When Lu5ScRu4Al2 (space group I4/mmm) is calculated with PET-OMAD-S (machine-learned potential), the cell volume per atom is 18.7 A^3/atom.
We ran DFT (r2SCAN) on C3 Cr2 Ho2 (space group C2/m) and found that its cell volume per atom is 13.2 A^3/atom.